Calculated properties

GaAgSr2 (No. 38), barium substitutional on strontium (Ba_{Sr}) (next to 4 Ag and 3 Ga), 1 out of 12; HSE06; density of states within about 0.4 eV of the Fermi level 0.657 states/eV per atom
a-SiMgON (25.2 at.% Si, 16.1 at.% Mg, 43.5 at.% O and 15.3 at.% N); r2SCAN (remark: a learned potential made the glass); static dielectric constant 7.422
Au2Pd2Hf (No. 12); r2SCAN; calculated band gap 0.00 eV
scheelite-type CrSrO4, vacancy on the oxygen sublattice (V_{O}); r²SCAN with HSE06 band edges (remark: further charges may be stable); emission width at 300 K (hole capture at charge +1) 0.58 eV
CaZrRh (P4/nmm); r2SCAN; elastic constant (C11) 112 GPa; elastic constant (C12) 58.0 GPa; elastic constant (C13) 48.7 GPa; elastic constant (C33) 70.1 GPa; elastic constant (C44) 8.6 GPa; elastic constant (C66) 37.2 GPa
B6Sb (No. 166); r2SCAN; electron mass (in the ab plane) 0.18 m_e; electron mass (along c) 0.39 m_e
Mn2Te3 (No. 12); r²SCAN+rVV10; volume 26.4 Å³ per atom
Au3IrBa8 (No. 21); r2SCAN; plasma frequency 1.67 eV; rms Fermi velocity 3.05 ×10⁵ m/s; resistivity times mean free path 57.7 ×10⁻¹⁶ Ω m²; lowest plasma frequency 1.51 eV; highest plasma frequency 1.88 eV; resistivity times mean free path along best axis 49.3 ×10⁻¹⁶ Ω m²
Cr4SnS8 (F-43m); r²SCAN, quasi-harmonic to first order; mean linear thermal expansion at 300 K by r2SCAN 8.8 10⁻⁶/K; mean linear thermal expansion from 300 to 1000 K by r2SCAN 9.7 10⁻⁶/K; mean Grüneisen parameter at 300 K by r2SCAN 0.847; thermal pressure coefficient at 300 K by r2SCAN 1.57 MPa/K
Ba4AuSe3 (Pmmm); r²SCAN+rVV10; site moments (Au) 0.05 μB
β-MoSi2 (No. 180), indium substitutional on silicon (In_{Si}), under the most favorable growth conditions for the defect; r²SCAN with HSE06 band edges; formation energy with Fermi level in mid gap 1.26 eV
Co5V (No. 65); r2SCAN; largest atomic moment 1.82 μB; magnetisation 1.13 T; size of the spin polarisation at Fermi level 65 %
PtNiCo (No. 107); r2SCAN; mean Bader basin volume (Co) 10.4 Å³; mean Bader basin volume (Ni) 10.8 Å³; mean Bader basin volume (Pt) 16.1 Å³
FrAt (Pm-3m); r²SCAN+rVV10; volume 52.2 Å³ per atom
Zn17La2 (No. 166), (11-20)-oriented surface, outermost layer 2 Zn, subsurface Zn; r2SCAN; work function 4.14 eV
diamond-cubic Ge (Fd-3m), Sb on Ge's site next to Sb on Ge's site; r2SCAN; binding energy (positive if they attract) (Sb_Ge(+1) + Sb_Ge(+1) → Sb_Ge–Sb_Ge(+2)) -0.41 eV